Calculated properties

Co3Se4 [C2/c, monoclinic], double counting: fixed, bands: r2scan, kelvin: 600
functional: r²SCAN+DMFT at 600 K with a fixed double counting
magnetic ions' share of the states at the poorer edge of the gap by DMFT, taken as 0 if there is no gap or a wide band sets it: 0.00 %

V3Mn4Ga [R3]
functional: PBEsol+DMFT at 600 K with a fixed double counting
magnetic ions' share of the states at the poorer edge of the gap by DMFT, taken as 0 if there is no gap or a wide band sets it: 0.00 %

FeCo4 [I4/m, tetragonal]
functional: PBEsol+DMFT at 600 K with a fixed double counting
magnetic ions' share of the states at the poorer edge of the gap by DMFT, taken as 0 if there is no gap or a wide band sets it: 0.00 %

ZrNbO4 [I41md, tetragonal], double counting: following, bands: r2scan, kelvin: 600
functional: r²SCAN+DMFT at 600 K
magnetic ions' share of the states at the poorer edge of the gap by DMFT, taken as 0 if there is no gap or a wide band sets it: 0.00 %

Sr4FeCu2ZnGe4 [P3m1, trigonal], double counting: fixed, kelvin: 600
functional: r²SCAN+DMFT at 600 K with a fixed double counting
magnetic ions' share of the states at the poorer edge of the gap by DMFT, taken as 0 if there is no gap or a wide band sets it: 0.00 %

Ti2Mn4Al3 [P-3m1, trigonal]
functional: PBEsol+DMFT at 600 K with a fixed double counting
magnetic ions' share of the states at the poorer edge of the gap by DMFT, taken as 0 if there is no gap or a wide band sets it: 0.00 %
mean lasting moment of the Mn atoms by DMFT: 1.50 μB

Ru2O5 [C2/c, monoclinic], double counting: following, bands: r2scan, kelvin: 600
functional: r²SCAN+DMFT at 600 K
magnetic ions' share of the states at the poorer edge of the gap by DMFT, taken as 0 if there is no gap or a wide band sets it: 0.00 %

Fe5B3 [I4/mcm]
functional: r²SCAN+DMFT at 600 K with a fixed double counting
magnetic ions' share of the states at the poorer edge of the gap by DMFT, taken as 0 if there is no gap or a wide band sets it: 0.00 %